DFT results

According to r²SCAN, Os₂B (P6₃/mmc, #194) has a ρ_el-ph (T = 300 K, lowest-resistivity direction) of 7.72 μΩ cm, a ratio of the resistivity along the least conductive direction to that along the most conductive of 1.20, a ρ_ph(77 K) from Ziman's formula with r2SCAN of 1.02 μΩ cm, a r2SCAN relative temperature coefficient of the electron-phonon resistivity, d(ln ρ)/dT, at 300 K of 0.403 % per K, an electron transport lifetime τ_tr at 300 K (Drude model, r2SCAN) of 16.2 fs and a ħω_p (r²SCAN) of 5.89 eV.
According to r²SCAN, Cu2HfAl (P63/mmc) (remark: metallic, and in good metals electrons carry most of the heat) has a κ_el at 300 K from the Wiedemann–Franz relation of 34 W m⁻¹ K⁻¹, a Pugh's ratio B/G of 1.79, a longitudinal sound velocity v_L of 5.26 km s⁻¹, a transverse elastic wave velocity v_t of 2.98 km s⁻¹, an average speed of sound of 3.31 km s⁻¹, a Debye temperature T_D of 400 K and a theoretical minimum κ_L of 1.0 W m⁻¹ K⁻¹.
According to r²SCAN+rVV10 shifted to the HSE06 gap, ordered Mg₀.₅Zn₀.₅Te (Pna2₁, #33) has a long-wavelength refractive index of 2.49, an ε_∞ of 6.18, a refractive index at 589 nm of 2.68, a Δn (long-wavelength limit) of 0.021, a birefringence at 589 nm of 0.026 and a constringence of 9.8.
According to r²SCAN, GaHfSc₂C (P4/mmm, #123) has a magnitude of C_Q(Hf) of 5629 MHz, a highest Hf NQR frequency of 1206 MHz, an electric field gradient (EFG) V_zz at gallium nuclei of -0.44 ×10²¹ V/m², an EFG asymmetry (Ga) of 0.00, a magnitude of C_Q(Ga) of 1.80 MHz and a highest Ga NQR frequency of 0.900 MHz.
According to r²SCAN, GaMoGe (Fdd2, #43) has a magnitude of C_Q(Ga) of 30.2 MHz, a highest Ga NQR frequency of 15.2 MHz, an electric field gradient (EFG) V_zz at germanium nuclei of -8.75 ×10²¹ V/m², an EFG asymmetry (Ge) of 0.04, a magnitude of C_Q(Ge) of 41.5 MHz and a highest Ge NQR frequency of 6.91 MHz.
At the r²SCAN level, Hf4GaAsN2 (P-6m2) shows a maximum ρλ over the transport axes of 36.7 ×10⁻¹⁶ Ω m².
At the r²SCAN level, Pt₂MnCr (Pmmm, #47) shows a slope of ln(magnetic moment) vs. ln(volume) of 0.65 and a bulk modulus (K) of 185 GPa.
At the HSE level, a complex of a Ba atom occupying a Hf lattice site and a Si atom occupying a Hf lattice site in monoclinic hafnium oxide (remark: the host may rearrange around Ba_Hf–Si_Hf(0); the host may rearrange around Ba_Hf(0)) shows a binding energy E_b for neutral pair from neutral constituents (isolated defects minus complex) of 2.06 eV.
According to r²SCAN, Ir₅Ti₂Ge (Pbam, #55) has a real part of the dielectric function at 633 nm of 27 and an ε″(633 nm) of 32.
According to r²SCAN, Cr₂Mo₄WTiC₈ (Fmm2, #42) has a DOS near E_F (about ±0.4 eV) of 0.439 states/eV per atom.
At the r²SCAN+U+rVV10 level, SnIn₂MnCl₆ (R-3, #148) shows an energy above hull (E_hull) of 65 meV atom⁻¹, a volumetric mass density of 3.67 g cm⁻³ and an energy of formation including the spin-orbit interaction of -1.166 eV per atom.
According to r²SCAN+rVV10, GaMnLa₃Se₇ (P6₃, #173) (remark: without LO-TO splitting) has a highest Γ-point phonon frequency of 269 1/cm.
At the MACE-MPA-0 (machine-learned potential) level, ordered PbCdS₁.₅Te₀.₅ (Pm, #6) shows a formation energy from the elements of -0.46 eV per atom.
At the band alignment in G0W0 (on r²SCAN's bands) level, a (001) slab of AlKTe₂ (C2/c, #15) shows an ionisation energy of the most stable surface (G₀W₀) of 6.08 eV and a surface G0W0 electron affinity of 2.40 eV.
At the PET-OMat-S (machine-learned potential) level, SnInLaCa (F-43m, #216) shows a lowest zone-center optical phonon frequency (negative if imaginary) of 98.97 1/cm.
According to r²SCAN, NiCo₃La₂As₄ (P-4m2, #115) has a ⟨V_Bader⟩(La) of 20.0 Å^3, a ⟨V_Bader⟩(Co) of 12.9 Å^3, a ⟨V_Bader⟩(Ni) of 13.6 Å^3 and a ⟨V_Bader⟩(As) of 18.9 Å^3.